{"formula": "In5NiZr2", "sg": "P42/mnm", "xc": "r²SCAN", "remark": "metallic, and in good metals electrons carry most of the heat", "K/μ": 1.81, "longitudinal speed of sound [km s⁻¹]": 4.47, "shear wave velocity [km s⁻¹]": 2.52, "Debye sound velocity v_D [km s⁻¹]": 2.81, "Debye temperature (Θ_D) [K]": 301, "minimal lattice thermal conductivity (k_min) [W m-1 K-1]": 0.69}
{"formula": "Al (111)/trigonal SiO2 (01-11)", "xc": "r2SCAN+rVV10 with HSE06 band edges", "remark": "this method failed a lab check: a barrier's change between two metals on one substrate", "n-type Schottky barrier [eV]": 3.83, "p-type Schottky barrier [eV]": 4.03, "experiment": "Al on SiO2 (amorphous): Schottky barrier for electrons = 3.2 eV (film, oxide grown on silicon)"}
{"formula": "BaFe2CmO5", "sg": "P4/mmm", "xc": "r2SCAN+U", "largest spin magnetic moment in an atom-centered sphere [μ_B]": 6.51}
{"formula": "SnNi2Mg", "sg": "P63/mmc", "xc": "r²SCAN", "unsigned quadrupole coupling constant (QCC) of Ni [MHz]": 11.4, "highest-frequency Ni NQR line [MHz]": 5.68, "tin electric field gradient (V_zz) [×10²¹ V/m²]": 23.9, "η of the EFG at Sn": 0.00}
{"formula": "AlRuSc4", "sg": "F-43m", "xc": "r²SCAN", "interband contribution to ε_2 at 3 eV": 13, "interband contribution to ε_2 at 5 eV": 6.5}
{"formula": "NiMnZr4", "sg": "I422", "xc": "r2SCAN + spin-orbit coupling", "MCA constant [MJ/m³]": -0.76, "magnetic anisotropy energy (MAE) [meV per magnetic atom]": -0.55}
{"formula": "manganese metasilicate", "sg": "Pbcn", "xc": "r2SCAN+U", "formation energy per atom [eV per atom]": -2.71, "experiment": "MnSiO3 (rhodonite, P-1): formation enthalpy = -1319.3 kJ/mol, or -2.7348 eV/atom (298.15 K)"}
{"formula": "EuCsS2", "sg": "P63/mmc", "xc": "r2SCAN+rVV10", "sulfur 3p band centre (filled states only, Fermi level at zero) [eV]": -1.50}